First-principles data

r²SCAN+rVV10 predicts that Bi₄BaRb₃O₁₂ in P4/mmm has an enthalpy of formation of -1.5 eV per atom. MS1 gives K2Ni4TeSe3 in Amm2 (remark: doubtful: it includes the strain energy of another functional's geometry) an enthalpy of formation of -0.5 eV per atom. PET-OMat-S (machine-learned potential) gives Ba2GeTe4 in P21/m an enthalpy of formation of -1.0 eV per atom. r2SCAN meta-GGA predicts that RbK₂O₃N in I4cm has an enthalpy of formation of -1.0 eV per atom. r2SCAN meta-GGA predicts that MnSr₂NaH₆ in Fm3̄m has an enthalpy of formation of -0.4 eV per atom. r2SCAN meta-GGA gives RuCaO₅ in P2₁/c an enthalpy of formation of -1.4 eV per atom. r²SCAN+rVV10 predicts that C₄H₄O₄Pb in P2₁/c has an enthalpy of formation of -0.8 eV per atom. HSE06 hybrid DFT gives MnRh2Al in Fm-3m an enthalpy of formation of -1.0 eV per atom. MACE-MPA-0 (machine-learned potential) gives Hg₅S₃SeTe in R3m an enthalpy of formation of -0.1 eV per atom. GGA-PBEsol gives Pb₂SiGe₂C in P3m1 an enthalpy of formation of 0.7 eV per atom. mBEEF predicts that GaVS₂ in R3̄m (remark: doubtful: it includes the strain energy of another functional's geometry) has an enthalpy of formation of -0.6 eV per atom. PET-OMat-S (machine-learned potential) predicts that Ga₃B₄As₇ in R3m has an enthalpy of formation of 0.1 eV per atom.